Simulation summary

crystal, symmetry, case, observed, functional, remark, result
rhenium deposited on gallium antimonide (100), -, -, -, DFT-r2SCAN, -, specific interfacial energy 1.51 J m⁻²
monoclinic Ba2TiO4, -, p-type carriers, -, HSE06 + SOC, -, thermoelectric power (TEP) at 600 K with doping of 1e+18 per cubic centimetre 722 μV K⁻¹; thermoelectric power (TEP) at 600 K with doping of 1e+19 per cubic centimetre 523 μV K⁻¹; thermoelectric power (TEP) at 600 K with doping of 1e+20 per cubic centimetre 326 μV K⁻¹; thermoelectric power (TEP) at 600 K with doping of 1e+21 per cubic centimetre 141 μV K⁻¹
C34H38N4O2, P-1, -, -, r2SCAN+rVV10, -, electron mass 6° off the a-axis 2.7 m_0; electron effective mass at 5° from the c axis 20 m_0
Sr2FeRhO6, R-3, -, -, r2SCAN+U, -, electronic density of states at the Fermi level N(EF) 0.28 per eV per atom
FeAu9Cu2, P4/mmm, -, -, PET-OMat-S (machine-learned potential), without LO-TO splitting, highest optical phonon frequency at Γ 153 cm⁻¹
SrP2O6, C2/c, -, "SrP2O6 (amorphous): refractive index = 1.5614 (at 546 nm, metaphosphate glass)", r2SCAN shifted to the HSE06 gap, -, "n (λ = 589 nm, E nearly ⊥ ab) 1.56; refractive index at 589 nm for light polarized along b 1.59; principal refractive index at 589 nm (3° from a) 1.59"
Li2Sn(BO3)2, P-3, -, -, r2SCAN+rVV10 shifted to the HSE06 gap, -, direct-transition absorption onset at α = 1 × 10⁴ cm⁻¹ 6.13 eV; calculated absorption onset relative to the band gap 0.39 eV; direct-transition absorption onset at α = 10 × 10⁴ cm⁻¹ 6.92 eV; coefficient of direct absorption for 589 nm light 0.00 per μm; ideal solar cell efficiency for a 0.5 μm thick absorber with direct absorption only 0.0 %
GaAlSeS, P3m1, -, -, rev-vdW-DF2, -, lowest q = 0 optical phonon frequency ν_opt (minus sign if imaginary) 71.58 cm⁻¹
CuSeS, Pmn21, -, -, DFT-r2SCAN, -, C11 110 GPa; C12 59.3 GPa; C13 51.6 GPa; C22 94.4 GPa; C23 71.4 GPa; C33 145 GPa
Al2TeSe2, I41md, V_Te center, -, r2SCAN+rVV10 with HSE06 band edges, further charges may be stable, unpaired electron number in the q = +2 state 0.00; unpaired electron number in the q = 0 state 0.00; unpaired electron number in the q = -1 state 1; unpaired electron number in the q = -2 state 0.00
Sr2Ag4Zn3In, P-4m2, -, -, DFT-r2SCAN, -, shear modulus 13.9 GPa; modulus of elasticity in tension 38.5 GPa; Poisson ratio (ν) 0.39; calculated density 6.77 g/cm^3; bulk modulus (K) 56.2 GPa; universal elastic anisotropy (AU) 0.94
TaAgAu, P4/nmm, "(101) surface, ending in TaAg over 2 Au", -, DFT-r2SCAN, -, mean in-plane tensile surface stress 1.7 N/m
Hf2Pt2GaBi, P-4m2, -, -, DFT-PBEsol, -, formation energy per atom -0.80 eV atom⁻¹
Cu2CdGeTe3Se, Cm, -, -, HSE06 + SOC, -, σ/τ in the direction of maximum conductivity at zero doping and T = 300 K 4.9e-05 ×10¹⁸ per Ω m s; σ/τ in the direction of maximum conductivity at zero doping and T = 600 K 0.023 ×10¹⁸ per Ω m s; σ/τ in the direction of maximum conductivity at zero doping and T = 900 K 0.24 ×10¹⁸ per Ω m s; undoped electrical conductivity over relaxation time along the second principal axis at 300 K 3.3e-05 ×10¹⁸ per Ω m s; undoped electrical conductivity over relaxation time along the second principal axis at 600 K 0.017 ×10¹⁸ per Ω m s; undoped electrical conductivity over relaxation time along the second principal axis at 900 K 0.18 ×10¹⁸ per Ω m s
GaAs/In0.8125Ga0.1875P on In0.8125Ga0.1875P(001), -, -, -, HSE06 + SOC, -, conduction band offset (second layer relative to the first layer) 0.0810 eV; valence band offset (first layer relative to the second layer) 0.534 eV; calculated band gap Eg of the first layer 0.912 eV; calculated band gap Eg of the second layer 1.53 eV
RbKHgTe, F-43m, -, -, RS-DDH, -, calculated minimum direct band gap 2.695 eV
Ag2MgCr2O8, Amm2, -, -, DFT-r2SCAN, -, compression modulus 64 GPa
Li4Ca3Ge2N6, C2/m, -, -, DFT-r2SCAN, -, calculated Eg 3.04 eV
MgTiF5, C2/c, -, -, r2SCAN+U, -, net magnetic moment μ 0.00 μ_B/atom
inverse spinel MnFe2O4, P4122, -, -, r2SCAN+U, -, shear modulus 72 GPa; modulus of elasticity in tension 192 GPa
Sr2C3, Pnnm, -, -, DFT-r2SCAN, without LO-TO splitting, highest optical phonon frequency at Γ 1654 cm⁻¹
PbPdF4, I4/mcm, free carriers (electrons), -, HSE06 + SOC, -, thermoelectric power (TEP) at 600 K with doping of 1e+18 per cubic centimetre -598 μV K⁻¹; thermoelectric power (TEP) at 600 K with doping of 1e+19 per cubic centimetre -401 μV K⁻¹; thermoelectric power (TEP) at 600 K with doping of 1e+20 per cubic centimetre -213 μV K⁻¹; thermoelectric power (TEP) at 600 K with doping of 1e+21 per cubic centimetre -88 μV K⁻¹
HgBrI, Cmc21, under an applied pressure of 2 GPa, -, HSE06+D3, -, dilatation ΔV/V -17.24 %
Na3BiO3, I-43m, -, -, DFT-r2SCAN, -, formation energy per atom -1.56 eV atom⁻¹
NiAu2F8, C2, -, -, r2SCAN+U+rVV10, -, compression modulus 42 GPa
Fr2U2S5, Cmce, -, -, r2SCAN+rVV10, -, calculated minimum direct energy gap 0.71 eV; calculated band gap with SOC 0.56 eV
γ-MoC, P-6m2, "(10-10) biaxial strain, ε = +1%", -, DFT-PBEsol, -, lowest q = 0 optical phonon frequency ν_opt (minus sign if imaginary) 519.7 cm⁻¹
Na3Ag3W2O6F6, R-3, -, -, r2SCAN shifted to the HSE06 gap, -, direct-transition absorption onset at α = 1 × 10⁴ cm⁻¹ 4.41 eV; calculated absorption onset relative to the band gap 0.39 eV; direct-transition absorption onset at α = 10 × 10⁴ cm⁻¹ 4.63 eV; coefficient of direct absorption for 589 nm light 0.00 per μm; ideal solar cell efficiency for a 0.5 μm thick absorber with direct absorption only 0.0 %
Ba4SrAu2S2O6, C2/m, -, -, DFT-PBEsol, -, maximum zone-centre vibrational frequency of the computational cell 521.3 cm⁻¹
Mn5Fe3, Cmmm, -, -, DFT-r2SCAN, -, calculated density 7.25 g/cm^3; E_hull (compound itself excluded from the hull) 71 meV per atom; cohesive energy per atom 3.70 eV atom⁻¹; density of states at the Fermi energy 0.54 per eV per atom
FrAgPaS3, Cmcm, -, -, r2SCAN+rVV10, -, formation energy per atom -1.46 eV atom⁻¹
WCr2Ni9, P4/mmm, -, -, DFT-r2SCAN, -, unscreened Drude plasma energy 2.83 eV; minimum unscreened plasma energy over polarizations 2.00 eV; lowest-energy plasmon 12.95 eV; αs (opaque sample) 35 %; daylight transmission at 10 nm thickness 11 %; width of the hyperbolic frequency range 0.00 eV